GaP3O9 in Cc
functional: r²SCAN
α_e: 2.13
electron polaron binding energy E_p: 179 meV
polaron effective mass m*_p (electron): 0.82 m₀
Frohlich coupling strength for holes: 7.16
mean LO phonon frequency ω_LO: 82 meV